Computed values

Task: estimate the DFT-r2SCAN result for the (011) surface of CaMgB14 (Imma) (ending in CaB2 over 2 B).
Answer: surface energy 2.74 J/m²

Q: What does DFT-r2SCAN give for Cu₈BaP₄(001) surface (No. 87) (top layer Cu8BaP4, then Cu8BaP4)?
A: The surface energy is 0.96 J/m².

Task: estimate the HISS+SOC result for CaLi₂I₄(110) surface (No. 12) (13.0 Å thick film) (remark: doubtful: it includes the strain energy of another functional's geometry).
Answer: surface energy 0.17 J/m²

Task: estimate the DFT-r2SCAN result for Fe₉Ge(001) surface (No. 5).
Answer: surface energy 2.14 J/m²